Q: What does an optimally tuned hybrid (PBE-based) give for scheelite GeHfO4?
A: The tuned percentage of short-range HF exchange is 27.3 % and the Wannier spread Ω of the orbital used for tuning is 1.02 Å².